DFT-r2SCAN run on Zr2V3Co in Amm2 finished: E_hull = 32 meV atom⁻¹, cohesive energy = 5.10 eV atom⁻¹, DOS(EF) = 0.92 per eV per atom, unenhanced Sommerfeld coefficient γ = 13.02 mJ/(mol K²), crystal density = 6.89 g/cm³
DFT-r2SCAN run on Sc2Mg2Ag2CdTl in P-4m2 finished: E_hull = 2 meV atom⁻¹, cohesive energy = 2.83 eV atom⁻¹, DOS(EF) = 0.32 per eV per atom, unenhanced Sommerfeld coefficient γ = 6.00 mJ/(mol K²), crystal density = 6.90 g/cm³, spin-orbit-corrected formation energy per atom = -0.296 eV atom⁻¹